Ba2InTeSe5 (Cmc21); r2SCAN+rVV10; zz component of the In electric-field-gradient tensor in its principal axis system: -3.03 ×10²¹ V/m²; asymmetry parameter of the electric field gradient at In: 0.42; In quadrupolar coupling magnitude: 56.5 MHz; highest ν_NQR(In): 9.29 MHz; zz component of the Te electric-field-gradient tensor in its principal axis system: -56.1 ×10²¹ V/m²; asymmetry parameter of the electric field gradient at Te: 0.17
HfZr3Pd2 (P4mm), at 2 GPa; MS-B86bl; mean density of states in a window of roughly ±0.2 eV centred on EF: 0.661 states/eV per atom
Li8TeSe3O16 (P2), neutral Li vacancy (site 5 of 5), 28-atom cell; GW (G0W0@r2SCAN) (remark: doubtful: the cell, or its vacuum, may be too small for this result); calculated widest band gap in the vicinity of the Fermi level: 3.715 eV; calculated occupied-unoccupied gap: 3.715 eV
Sr2RhZn5 (I4mm); r2SCAN meta-GGA; intensity reflection coefficient at 450 nm: 58 %; intensity reflection coefficient at 550 nm: 59 %; intensity reflection coefficient at 633 nm: 65 %; intensity reflection coefficient at 650 nm: 66 %
marcasite-type IrN2; DFT (PBEsol); lowest q = 0 optical phonon frequency ν_opt (minus sign if imaginary): 172.5 cm⁻¹
TlClO4 (Pnma); r2SCAN meta-GGA; number of electrons in occupied 6s states per Tl atom: 2.0; Tl 6s-band center vs. VBM (occupied states): -1.73 eV; number of electrons in occupied 6p states per Tl atom: 0.4; Tl 6p-band center vs. VBM (occupied states): -4.68 eV; number of electrons in occupied 3p states per Cl atom: 1.4; Cl 3p-band center vs. VBM (occupied states): -7.33 eV
Tl2PbCrCl6 (P-1); r2SCAN+U+rVV10; mean atomic volume: 28.1 Å³/atom
V6FeSi (Pm-3); r2SCAN meta-GGA; zz component of the V electric-field-gradient tensor in its principal axis system: -3.62 ×10²¹ V/m²; asymmetry parameter of the electric field gradient at V: 0.99; V quadrupolar coupling magnitude: 4.56 MHz; highest ν_NQR(V): 0.873 MHz; zz component of the Fe electric-field-gradient tensor in its principal axis system: 0.00 ×10²¹ V/m²; zz component of the Si electric-field-gradient tensor in its principal axis system: 0.00 ×10²¹ V/m²